With HSE06 + spin-orbit coupling, we obtain for silver thioarsenate [Pmn2_1] a 900 K conductivity-to-relaxation-time ratio (undoped) of 0.00039 ×10¹⁸ per Ω m s. With HSE06 + spin-orbit coupling, we obtain for ordered Hg0.5Cd0.5S [P3m1] a 900 K conductivity-to-relaxation-time ratio (undoped) of 0.0046 ×10¹⁸ per Ω m s.